Calculated properties

[DFT-r2SCAN] InAl2P2Sb (I-4m2): lowest ω_opt(Γ) (< 0 if imaginary) = 74.94 1/cm, κl,avg (300 K) = 30.94 W m-1 K-1, 300 K lattice thermal conductivity (LTC) transverse to the c axis = 35.86 W m-1 K-1, direction-averaged lattice contribution to the thermal conductivity at room temperature with every element isotopically pure = 31.35 W m-1 K-1
[PET-OMat-S (machine-learned potential)] Ti4CN3 (I4/mmm): lowest ω_opt(Γ) (< 0 if imaginary) = 206.1 1/cm